First-principles data

Formula, Space group, Method, "Absorption cross section per particle volume (C_abs/V) for a small sphere immersed in water, 400 to 700 nm [μm²/μm³]", "Absorption cross section per particle volume (C_abs/V) for a small sphere immersed in water, 700 to 1350 nm [μm²/μm³]"
La2MgCoZn, P4/mmm, DFT-r2SCAN, 22, 5.3
MgAlSi, Pnma, DFT-r2SCAN, 8.2, 4.1
NaCl-type LuBi, -, r²SCAN+rVV10, 11, 3.0
MgTi2Ir2CuAl2, P-4m2, DFT-r2SCAN, 11, 1.7
Ca2La2PdPt2, C2/m, DFT-r2SCAN, 25, 8.6
AuZnGa2, P21/m, DFT-r2SCAN, 8.1, 2.9
La2MgCu4Si3, P-4m2, DFT-r2SCAN, 16, 7.3
Ca2LaAl9, R-3m, DFT-r2SCAN, 12, 3.2
ZrCuSi2, P4/nmm, DFT-r2SCAN, 13, 4.8
LaMgCu10, Pmmm, DFT-r2SCAN, 21, 3.3
SrInGa2, Pnma, DFT-r2SCAN, 12, 4.4
Zr6AuIn, P4/mmm, DFT-r2SCAN, 18, 3.9
Mg3RuRh2In3, P-62m, DFT-r2SCAN, 19, 5.8
Sc3PSe2, Immm, DFT-r2SCAN, 14, 20
Y2Pd4Zn3, Cmce, DFT-r2SCAN, 19, 5.2
Ca5Ag2Ga, I4/mcm, DFT-r2SCAN, 44, 5.2
Hf3Cu2Al7, R-3m, DFT-r2SCAN, 11, 3.6
Pt5PbSi, P4/mmm, DFT-r2SCAN, 11, 2.4
Mg2NiIn, P63/mmc, DFT-r2SCAN, 13, 5.2
MgPt2P, Pnma, DFT-r2SCAN, 13, 6.1
CuAu3, I4/mmm, DFT-r2SCAN, 31, 1.2
Zr2VAlN, P4/mmm, DFT-r2SCAN, 11, 4.8
Au4AlSn5, C2/m, DFT-r2SCAN, 12, 3.0
RhPtSb, F-43m, DFT-r2SCAN, 19, 5.8